Calculated properties

crystal & symmetry & case & expt. & theory & remark & result \\
\hline
orthorhombic IrAsS & Pmn2$_{1}$, no. 31 & temperature: 300 & - & self-consistent phonons (a learned potential corrected by PBEsol, on DFT's structure as the potential relaxed it when warm) & - & minimum static SCPH frequency in the superlattice at 300 K with a PBEsol-corrected potential 61 1/cm; static-limit frequency of the softest cell-doubling zone-boundary mode at 300 K from SCPH with a PBEsol-corrected interatomic potential 75 1/cm; static frequency of the lowest zone-centre optic mode at 300 K from SCPH using a potential corrected to PBEsol 113 1/cm; σ^A (300 K, SCPH, PBEsol-corrected MLIP) 0.13; SCPH volume V at T = 300 K using an interatomic potential corrected to PBEsol 16.74 Å^3/atom; vibrational free energy at 300 K (SCPH, PBEsol-corrected ML potential) 10.5 meV per atom \\
Ca2Ga2I & P63/mmc & - & - & r2SCAN & - & density 4.23 g/cc; energy relative to the most stable decomposition products -28 meV per atom; cohesive energy of the solid 3.20 eV atom⁻¹; DOS at the Fermi level 0.23 per eV per atom \\
hcp Ca & - & initial structure: hcp & - & r2SCAN & - & in-plane ρλ product 18.29 10⁻¹⁶ Ω m²; ρλ product along [001] 14.35 10⁻¹⁶ Ω m²; E − E$_{fcc}$ 6.47 meV per atom \\
monoclinic BaMg$_{2}$P$_{2}$O$_{8}$ & P2$_{1}$/c, no. 14 & - & - & r2SCAN & - & net spin moment 0.00 μ_B/atom \\
tetragonal Al$_{2}$Pd$_{2}$La & I4/mmm, no. 139 & - & - & r2SCAN & - & net spin moment 0.00 μ_B/atom \\
tetragonal Tl$_{2}$IBr & I4$_{1}$/amd, no. 141 & - & - & r2SCAN & - & volume per atom 40.7 Å^3/atom \\
zinc-blende ZnS & F-43m & +3% biaxial strain in the (001) plane & unstrained ZnS (cubic, F-43m): electron mass = 0.34 m_e & optB88-vdW & - & effective mass of electrons 0.16 mₑ \\
orthorhombic MoZr$_{2}$TaB$_{8}$ & Pmmm, no. 47 & - & - & AM05 & - & computed energy band gap 0.00 eV \\
CsPbAs & Pmn21 & - & - & r2SCAN+rVV10 & - & density 6.15 g/cc; energy relative to the most stable decomposition products 71 meV per atom; cohesive energy of the solid 2.74 eV atom⁻¹ \\
SrHgSiS4 & Ama2 & - & - & HSE06 & - & computed energy band gap 2.95 eV \\
trigonal TaCsCl$_{6}$ & P312, no. 149 & - & - & r2SCAN & - & density 2.89 g/cc; energy relative to the most stable decomposition products 57 meV per atom; cohesive energy of the solid 3.86 eV atom⁻¹ \\
monoclinic AuRbBr$_{4}$ & P2$_{1}$/c, no. 14 & - & AuRbBr4 (phase not stated): density = 4.92 g/cm³ (pycnometry) & r2SCAN & - & density 4.80 g/cc; cohesive energy of the solid 2.47 eV atom⁻¹ \\
cubic ScB$_{3}$N$_{4}$ & P$\bar{4}$3m, no. 215 & - & - & r2SCAN & - & computed energy band gap 3.32 eV \\
orthorhombic SeO$_{2}$ & Pmc2$_{1}$, no. 26 & - & SeO2 (P42/mbc): formation enthalpy = -225.35 kJ/mol (298 K) & r2SCAN+rVV10 & - & heat of formation -0.70 eV atom⁻¹ \\
triclinic AlLi$_{3}$S$_{3}$ & P1, no. 1 & - & - & r2SCAN+rVV10 & - & heat of formation -1.45 eV atom⁻¹ \\
orthorhombic MnCsF$_{4}$ & Pbam, no. 55 & - & MnCsF4 (phase not stated): ordered moment = 4.04 μB (for Mn, 2.2 K, neutron powder diffraction) & r2SCAN & the magnetic order is undecided & largest atomic magnetic moment 3.25 μ_B; magnetisation μ$_{0M}$ 0.46 T; energy by which FM order is favored over the best competing order 0.0 meV per magnetic atom \\
Cs4Te2Cl3 & P4/mmm & - & - & r2SCAN+rVV10 & - & lowest of the three principal plasma energies 0.00 eV; planar-surface α$_{s}$ 44 %; localised surface plasmon Q factor (−ε$_{1}$/ε$_{2}$) for 633 nm light 3.49; optical reflectivity at a wavelength of 633 nm 63 %; T$_{vis}$ (10 nm film) 97 % \\
orthorhombic ZnLu$_{2}$BaO$_{5}$ & Immm, no. 71 & - & - & r2SCAN & - & electronic contribution to the dielectric constant from r2SCAN 4.23 \\
Ga2PSb & P3m1 & on the lattice of In2PSb & - & PBEsol & - & mean density of states in a window of roughly ±0.2 eV centred on E$_{F}$ 0.096 states/eV per atom \\
monoclinic As$_{2}$Se$_{3}$ & C2/m, no. 12 & - & As2Se3 (amorphous): optical gap = 1.8 eV (300 K, optical absorption) & r2SCAN+rVV10 & - & computed energy band gap 0.77 eV \\
orthorhombic SnCa$_{2}$O$_{4}$ & Pbam, no. 55 & [100]–[010] shear strain: +1.2% & - & rigid-ion Morse (force field) & - & elastic strain energy 0.456 meV per atom; shear stress 0.925 GPa \\
tetragonal TiPbO$_{3}$ & P4mm, no. 99 & +3% equibiaxial strain in (001), other strain components zero & - & r2SCAN0 & - & computed energy band gap 4.05 eV \\
rhombohedral OsV$_{3}$Ta$_{2}$ & R$\bar{3}$m, no. 166 & - & - & r2SCAN & - & density 12.92 g/cc; energy relative to the most stable decomposition products -60 meV per atom; cohesive energy of the solid 6.71 eV atom⁻¹; DOS at the Fermi level 0.62 per eV per atom \\
tetragonal Zn$_{12}$Sc & I4/mmm, no. 139 & - & - & PBE & - & net spin moment 0.00 μ_B/atom \\
TiAl3-type Ga$_{3}$Nb & - & - & a = 3.803 Å & PBEsol & - & density 8.119 g/cc; average nearest-neighbor distance ⟨d$_{NN}$⟩ 2.668 angstrom; a 3.774 angstrom; c 8.677 angstrom; mean distance between the niobium site and the 12 closest atoms 2.806 angstrom \\
orthorhombic AlAuK$_{2}$As$_{2}$ & Ibam, no. 72 & - & - & r2SCAN & - & volume per atom 27.5 Å^3/atom \\
trigonal ZnBeSeTe & P3m1, no. 156 & - & - & PBEsol & - & a 3.966 angstrom; c 6.526 angstrom; density 5.248 g/cc; average nearest-neighbor distance ⟨d$_{NN}$⟩ 2.332 angstrom; minimum first-shell distance around Be 2.224 angstrom; maximum distance from Be to its first-shell neighbors 2.435 angstrom \\
zinc blende ZnSe & F$\bar{4}$3m, no. 216 & under an applied pressure of 0.5 GPa & ZnSe (sphalerite, F-43m) at ambient pressure: density = 5.28 g/cm³; ZnSe (zincblende, F-43m) at ambient pressure: a = 5.67 Å (300 K) & PBEsol & - & a 5.617 angstrom; density 5.410 g/cc; average nearest-neighbor distance ⟨d$_{NN}$⟩ 2.432 angstrom; minimum first-shell distance around Zn 2.432 angstrom; maximum distance from Zn to its first-shell neighbors 2.432 angstrom; volume change -0.715 % \\
CdZn4Se5 & I-4m2 & -1.2% biaxial strain in the (001) plane & - & LDA & - & hole effective mass (harmonic mean over directions) 0.188 mₑ; elastic strain energy 1.635 meV per atom; mean in-plane stress (negative in compression) -0.953 GPa \\
hexagonal close-packed Mg & - & - & - & PBE & - & mean density of states in a window of roughly ±0.2 eV centred on E$_{F}$ 0.377 states/eV per atom; mean Fermi velocity ⟨v$_{F}$⟩ 9.953 10⁵ m/s; direction-averaged ω$_{p}$ 7.813 eV; bare in-plane plasma frequency ω$_{p}$,ab 7.577 eV; Drude plasma energy ħω_p along the c axis 8.265 eV; orientation-averaged ρλ product 9.454 10⁻¹⁶ Ω m² \\
tetragonal CuSi$_{5}$P$_{2}$ & P$\bar{4}$m2, no. 115 & - & - & r2SCAN & - & volume per atom 18.9 Å^3/atom \\
ZrV2C2 & P21212 & - & - & PBE & - & G-modulus 110 GPa; modulus of elasticity 283 GPa \\